Simulation summary

HSE06 + spin-orbit coupling predicts that electrons in AgSc(CO3)2 (C2/c) has a Seebeck coefficient at 300 K and a carrier concentration of 1e+18 cm⁻³ of -510 μV/K, a Seebeck coefficient at 300 K and a carrier concentration of 1e+19 cm⁻³ of -317 μV/K, a Seebeck coefficient at 300 K and a carrier concentration of 1e+20 cm⁻³ of -162 μV/K and a Seebeck coefficient at 300 K and a carrier concentration of 1e+21 cm⁻³ of -87 μV/K.
HSE06 + spin-orbit coupling predicts that conduction-band electrons in orthorhombic CaBi2O5 (Cmcm, orthorhombic) has a Seebeck coefficient at 300 K and a carrier concentration of 1e+21 cm⁻³ of 0 μV/K.
r2SCAN + spin-orbit coupling predicts that holes in Li3Ga(BO3)2 (P-1) (remark: The holes are so heavy that they may hop rather than move in bands, which the calculation assumes) has a Seebeck coefficient at 300 K and a carrier concentration of 1e+18 cm⁻³ of 736 μV/K, a Seebeck coefficient at 300 K and a carrier concentration of 1e+19 cm⁻³ of 538 μV/K, a Seebeck coefficient at 300 K and a carrier concentration of 1e+20 cm⁻³ of 339 μV/K and a Seebeck coefficient at 300 K and a carrier concentration of 1e+21 cm⁻³ of 142 μV/K.
HSE06 + spin-orbit coupling gives conduction-band electrons in monoclinic ordered AuTe0.5S0.5 (Cm, monoclinic) a Seebeck coefficient at 300 K and a carrier concentration of 1e+18 cm⁻³ of -21 μV/K, a Seebeck coefficient at 300 K and a carrier concentration of 1e+19 cm⁻³ of -35 μV/K, a Seebeck coefficient at 300 K and a carrier concentration of 1e+20 cm⁻³ of -65 μV/K and a Seebeck coefficient at 300 K and a carrier concentration of 1e+21 cm⁻³ of -18 μV/K.
r2SCAN + spin-orbit coupling predicts that conduction-band electrons in monoclinic YAgW2O8 (C2/m, monoclinic) has a Seebeck coefficient at 300 K and a carrier concentration of 1e+18 cm⁻³ of -716 μV/K, a Seebeck coefficient at 300 K and a carrier concentration of 1e+19 cm⁻³ of -517 μV/K, a Seebeck coefficient at 300 K and a carrier concentration of 1e+20 cm⁻³ of -320 μV/K and a Seebeck coefficient at 300 K and a carrier concentration of 1e+21 cm⁻³ of -124 μV/K.
HSE06 + spin-orbit coupling gives conduction-band electrons in tetragonal SrB2C2 (I4/mcm, tetragonal) a Seebeck coefficient at 300 K and a carrier concentration of 1e+18 cm⁻³ of -509 μV/K, a Seebeck coefficient at 300 K and a carrier concentration of 1e+19 cm⁻³ of -312 μV/K, a Seebeck coefficient at 300 K and a carrier concentration of 1e+20 cm⁻³ of -129 μV/K and a Seebeck coefficient at 300 K and a carrier concentration of 1e+21 cm⁻³ of -34 μV/K.
HSE06 + spin-orbit coupling predicts that valence-band holes in cubic Pb3SnTe4 (Pm-3m, cubic) has a Seebeck coefficient at 300 K and a carrier concentration of 1e+18 cm⁻³ of 13 μV/K, a Seebeck coefficient at 300 K and a carrier concentration of 1e+19 cm⁻³ of 41 μV/K, a Seebeck coefficient at 300 K and a carrier concentration of 1e+20 cm⁻³ of 46 μV/K and a Seebeck coefficient at 300 K and a carrier concentration of 1e+21 cm⁻³ of 42 μV/K.
r2SCAN + spin-orbit coupling gives conduction-band electrons in triclinic SrSb2F12 (P-1, triclinic) a Seebeck coefficient at 300 K and a carrier concentration of 1e+18 cm⁻³ of -458 μV/K, a Seebeck coefficient at 300 K and a carrier concentration of 1e+19 cm⁻³ of -264 μV/K and a Seebeck coefficient at 300 K and a carrier concentration of 1e+20 cm⁻³ of -100 μV/K.
r2SCAN + spin-orbit coupling gives conduction-band electrons in monoclinic CuAuTeSe3 (P21/m, monoclinic) (remark: The undoped crystal's own electrons and holes change the coefficient by 10 μV/K or more up to 10¹⁹ per cm³ at 300 K, up to 10²⁰ at 600 K and up to 10²⁰ at 900 K, and the second set's often at heavier doping and lower temperature too. Those values hang on the gap, and on giving electrons and holes the same relaxation time. r2SCAN usually makes a gap too narrow. HSE06 gives these bands a gap of 0.37 eV) a Seebeck coefficient at 300 K and a carrier concentration of 1e+18 cm⁻³ of -21 μV/K, a Seebeck coefficient at 300 K and a carrier concentration of 1e+19 cm⁻³ of -142 μV/K and a Seebeck coefficient at 300 K and a carrier concentration of 1e+20 cm⁻³ of -79 μV/K.
r2SCAN + spin-orbit coupling predicts that holes in Bi4SnS7 (P-3m1) (remark: The undoped crystal's own electrons and holes change the coefficient by 10 μV/K or more up to 10¹⁸ per cm³ at 300 K, up to 10²⁰ at 600 K and up to 10²⁰ at 900 K, and the second set's often at heavier doping and lower temperature too. Those values, of which some even have their sign reversed, hang on the gap, and on giving electrons and holes the same relaxation time. r2SCAN usually makes a gap too narrow. HSE06 gives these bands a gap of 0.50 eV) has a Seebeck coefficient at 300 K and a carrier concentration of 1e+18 cm⁻³ of 395 μV/K, a Seebeck coefficient at 300 K and a carrier concentration of 1e+19 cm⁻³ of 478 μV/K, a Seebeck coefficient at 300 K and a carrier concentration of 1e+20 cm⁻³ of 290 μV/K and a Seebeck coefficient at 300 K and a carrier concentration of 1e+21 cm⁻³ of 117 μV/K.
r2SCAN + spin-orbit coupling predicts that conduction-band electrons in tetragonal CsNaSe (P4/nmm, tetragonal) has a Seebeck coefficient at 300 K and a carrier concentration of 1e+18 cm⁻³ of -328 μV/K, a Seebeck coefficient at 300 K and a carrier concentration of 1e+19 cm⁻³ of -148 μV/K and a Seebeck coefficient at 300 K and a carrier concentration of 1e+20 cm⁻³ of -65 μV/K.
HSE06 + spin-orbit coupling predicts that valence-band holes in triclinic ScPSe4 (P-1, triclinic) has a Seebeck coefficient at 300 K and a carrier concentration of 1e+18 cm⁻³ of 609 μV/K, a Seebeck coefficient at 300 K and a carrier concentration of 1e+19 cm⁻³ of 411 μV/K, a Seebeck coefficient at 300 K and a carrier concentration of 1e+20 cm⁻³ of 215 μV/K and a Seebeck coefficient at 300 K and a carrier concentration of 1e+21 cm⁻³ of 53 μV/K.